DFT results

- O5 Sr1 W1 Zn1 (C2/c): PBEsol (remark: without LO-TO splitting) highest zone-center phonon 911 cm-1
- In2 Mg1 O6 Sn1 (R3): r2SCAN (remark: without LO-TO splitting) highest zone-center phonon 636 cm-1